crystal, functional, remark, "thermal conductivity (Allen-Feldman, 300 K) [W m-1 K-1]", thermal diffusivity α at 300 K [mm²/s]
56.9Al₂O₃·26.6La₂O₃·16.5SiO₂ glass, r2SCAN+rVV10, a learned potential made the glass; this method failed its lab check; its conductivities tend to be low, 0.894, 0.409
55.2ZrO₂·14.9La₂O₃·16.1SiO₂·13.8TiO₂ glass, r2SCAN+rVV10, a learned potential made the glass; this method failed its lab check; its conductivities tend to be low, 0.831, 0.358
74ZnO·15MgO·11ZrO₂ glass, r2SCAN+rVV10, a learned potential made the glass; this method failed its lab check; its conductivities tend to be low, 0.825, 0.306
Ge₃₀Te₂₆Se₂₀S₂₄ glass, r2SCAN+rVV10, a learned potential made the glass; this method failed its lab check; its conductivities tend to be low, 0.142, 0.113
amorphous Sb18Se53S29, r2SCAN+rVV10, a learned potential made the glass; this method failed its lab check; its conductivities tend to be low, 0.134, 0.101
amorphous Sb27Ge5Se68, r2SCAN+rVV10, a learned potential made the glass; this method failed its lab check; its conductivities tend to be low, 0.155, 0.117
amorphous Ge50Si11Te39, r2SCAN+rVV10, a learned potential made the glass; this method failed its lab check; its conductivities tend to be low, 0.177, 0.131
41.8Al₂O₃·46.8SiO₂·11.3SrO glass, r2SCAN+rVV10, a learned potential made the glass; this method failed its lab check; its conductivities tend to be low, 1.07, 0.497
53.8La₂O₃·46.2HfO₂ glass, r2SCAN+rVV10, a learned potential made the glass; this method failed its lab check; its conductivities tend to be low, 0.750, 0.341
amorphous Nb37Al35La28 oxide, r2SCAN+rVV10, a learned potential made the glass; this method failed its lab check; its conductivities tend to be low, 0.798, 0.353
amorphous Si63Zn37 oxide, r2SCAN+rVV10, a learned potential made the glass; this method failed its lab check; its conductivities tend to be low, 0.738, 0.376
"C₇₂H₂₈ glass (at.%, density 2.044 g/cm³)", r2SCAN+rVV10, a learned potential made the glass; this method failed its lab check; its conductivities tend to be low, 1.29, 0.710